Simulation summary

We ran hybrid DFT (HSE06) on a Ge–Sr defect pair (GeZr–SrZr) in baddeleyite (zirconia) and found that its complex binding energy ((Ge$_{Zr}$–Sr$_{Zr}$)′′ from Ge$_{Zr}^{×}$ + Sr$_{Zr}$′′, positive = bound) is 0.63 eV and its complex binding energy ((Ge$_{Zr}$–Sr$_{Zr}$)′′′′ from Ge$_{Zr}$′′ + Sr$_{Zr}$′′, positive = bound) is -0.42 eV.
We ran hybrid DFT (HSE06) on a B–Co defect pair (B$_{Si}$–Co$_{i}$) in silicon and found that its complex binding energy ((B$_{Si}$–Co$_{i}$)$^{×}$ from B$_{Si}$′ + Co$_{i}^{•}$, positive = bound) is 0.45 eV.